Simulation summary

When C1 Ge3 (P-4m2, no. 115) is calculated with vdW-DF-cx, the unit-cell volume (Z = 1) is 67.79 Å³. We ran r2SCAN on scandium titanium boride (ScTi2B6) (P6/mmm, no. 191) and found that its unit-cell volume (Z = 1) is 80.82 Å³ and its volume per atom is 8.980 Å³. We ran PBEsol on hafnium platinum silicide (HfPtSi) (F-43m, no. 216) and found that its unit-cell volume (Z = 4) is 221.4 Å³. When Sr2Au3Zn4In (P-4m2) is calculated with r2SCAN, the unit-cell volume (Z = 1) is 216.3 Å³ and the volume per atom is 21.63 Å³. When ZnIn2SnO6 (P-6m2) is calculated with PBEsol, the unit-cell volume is 126.9 Å³ and the number of formula units Z is 1. We ran r2SCAN on Ag3 Mg2 O6 Sb1 (P3_112, no. 151) and found that its unit-cell volume (Z = 3) is 464.8 Å³ and its volume per atom is 12.91 Å³. We ran r2SCAN on Cs1 O6 Te1 V1 (Ima2, no. 46) and found that its unit-cell volume (Z = 4) is 513.7 Å³ and its volume per atom is 14.27 Å³. We ran SevenNet-0 (machine-learned potential) on Ti4NbCo5 intermetallic (P4/mmm, no. 123) and found that its unit-cell volume is 134.5 Å³, its number of atoms in the cell is 10 and its volume per atom is 13.45 Å³. We ran r2SCAN+rVV10 on lead iodide (PbI2) (P2_1/c, no. 14) and found that its unit-cell volume is 477.2 Å³ and its number of formula units Z is 4. We ran r2SCANh on SrCo2ThO6 (P1) and found that its unit-cell volume is 225.8 Å³, its number of formula units Z is 2 and its volume per atom is 11.29 Å³. We ran PBE on Li2IrAl intermetallic (F-43m, no. 216) and found that its unit-cell volume (Z = 4) is 213.9 Å³. When Ti2Ge2O5 (Pnma) is calculated with r2SCAN+U, the unit-cell volume is 501.1 Å³ and the number of formula units Z is 4. When Al1 Ga3 N3 P1 (Cm, no. 8) is calculated with PBEsol, the unit-cell volume is 210.4 Å³ and the number of atoms in the cell is 16. When β-lithium orthovanadate is calculated with r2SCAN, the unit-cell volume (16 atoms) is 167.5 Å³. When Ga4PN2Sb (P-4m2) is calculated with r2SCAN, the unit-cell volume (8 atoms) is 137.0 Å³. When silica (SiO2) (P2_1/c, no. 14) is calculated with optB88-vdW, the unit-cell volume (Z = 8) is 323.8 Å³.